Computed values

Y4RhSn (C2/c) by r²SCAN => Js 0.018 T
SrLaMnFeO6 (Cm) by r2SCAN+U => Js 0.80 T
Pu2Rh3Ga (R-3m) by r²SCAN => Js 1.11 T, DOS spin polarization at EF 57 %
Ca2MgTcO6 (P21/c) by r²SCAN => Js 0.10 T, DOS spin polarization at EF 100 %